r²SCAN+U predicts that Co3Ti(PO4)4 [Pm] has a C46 of -3.8 GPa.
r²SCAN+U predicts that cesium cadmium nickel fluoride (Cs4CdNi3F12) [R-3m] has a C11 of 83.3 GPa, a C12 of 35.4 GPa, a C13 of 36.9 GPa, a C33 of 104 GPa, a C44 of 23.3 GPa and a C14 of -0.8 GPa.
r2SCAN gives intermetallic LaSc5Ru6 [Immm] a C44 of 44.3 GPa, a C55 of 90.6 GPa and a C66 of 43.1 GPa.
r²SCAN+U predicts that wolframite-type MnReO4 [P2/c] has a C46 of -5.0 GPa.
r²SCAN+rVV10 predicts that BrCl [Cmcm] has a C11 of 18.3 GPa, a C12 of 6.1 GPa, a C13 of 6.9 GPa, a C22 of 16.9 GPa, a C23 of 15.0 GPa and a C33 of 37.8 GPa.
r²SCAN+rVV10 predicts that BOF [Cm] (remark: elastically unstable) has a C11 of 21.4 GPa, a C12 of 2.6 GPa, a C13 of 15.8 GPa, a C22 of 551 GPa, a C23 of 1.2 GPa and a C33 of 20.8 GPa.
r2SCAN gives lanthanum bismuth oxide (La2Bi2O7) [P21] a C11 of 157 GPa, a C12 of 77.6 GPa, a C13 of 68.3 GPa, a C22 of 173 GPa, a C23 of 88.9 GPa and a C33 of 163 GPa.
r2SCAN predicts that AgAlS2 [Pna21] has a C44 of 20.9 GPa, a C55 of 17.3 GPa and a C66 of 19.3 GPa.
r²SCAN+rVV10 gives Cu2(OH)3Cl [P21/m] a C11 of 67.4 GPa, a C12 of 27.8 GPa, a C13 of 27.4 GPa, a C22 of 129 GPa, a C23 of 38.3 GPa and a C33 of 82.1 GPa.
r2SCAN gives Na2HP3O9 [P-1] a C45 of -0.9 GPa, a C46 of -0.1 GPa and a C56 of 0.8 GPa.
r2SCAN predicts that ordered CuGeAs0.5P1.5 [C2] has a C44 of 43.0 GPa, a C55 of 26.5 GPa, a C66 of 27.5 GPa, a C15 of -7.5 GPa, a C25 of -6.5 GPa and a C35 of 11.4 GPa.
r²SCAN+rVV10 predicts that intermetallic Sr6RhAu [C2/m] has a C11 of 39.0 GPa, a C12 of 8.3 GPa, a C13 of 13.7 GPa, a C22 of 24.7 GPa, a C23 of 9.4 GPa and a C33 of 34.2 GPa.
r2SCAN predicts that RhAsS [Pca21] has a C44 of 83.2 GPa, a C55 of 81.6 GPa and a C66 of 83.7 GPa.
r2SCAN gives intermetallic BaMg9Zn3 [C2/m] a C44 of 39.9 GPa, a C55 of 18.0 GPa, a C66 of 25.2 GPa, a C15 of 0.1 GPa, a C25 of -7.1 GPa and a C35 of 5.7 GPa.
r2SCAN predicts that lithium calcium gallium nitride (LiCaGaN2) [P21/c] has a C44 of 95.9 GPa, a C55 of 98.5 GPa, a C66 of 101 GPa, a C15 of 8.6 GPa, a C25 of 14.8 GPa and a C35 of -8.2 GPa.
r2SCAN predicts that TiCo2B4 [Immm] has a C44 of 232 GPa, a C55 of 210 GPa and a C66 of 208 GPa.
r²SCAN+rVV10 gives manganese niobium selenide (Mn2NbSe6) [C2/m] a C46 of 5.0 GPa.
r2SCAN predicts that BiZn2ScO6 [R3] has a C15 of 3.0 GPa.
r2SCAN predicts that intermetallic Ag8Zn2In [C2/m] has a C46 of -0.1 GPa.
r2SCAN gives erbium palladium phosphide (Er3Pd7P4) [C2/m] a C46 of -3.5 GPa.
r2SCAN gives Sr2MgWN4 [Pmmn] (remark: elastically unstable) a C11 of 189 GPa, a C12 of 44.1 GPa, a C13 of 45.8 GPa, a C22 of 169 GPa, a C23 of 76.3 GPa and a C33 of 188 GPa.
r²SCAN+U gives Ba3CoMn2O9 [C2/m] a C46 of 3.5 GPa.
r²SCAN+rVV10 gives La8As3SeS4 [R-3m] a C11 of 136 GPa, a C12 of 41.9 GPa, a C13 of 60.1 GPa, a C33 of 115 GPa, a C44 of 65.5 GPa and a C14 of -26.0 GPa.
r2SCAN gives tungsten boride (WB2) [Pmmn] a C11 of 580 GPa, a C12 of 214 GPa, a C13 of 78.9 GPa, a C22 of 538 GPa, a C23 of 159 GPa and a C33 of 897 GPa.